First-principles data

gold scandium oxide AuScO₂ in R3̄m, start: HSE06 by G₀W₀@HSE06 (with r²SCAN's spin-orbit coupling added) => lowest direct QP gap from one-shot GW on HSE06 with spin-orbit interaction included 3.33 eV, minimum direct gap minus fundamental gap (G0W0 on HSE06, with spin-orbit coupling) 0.00 eV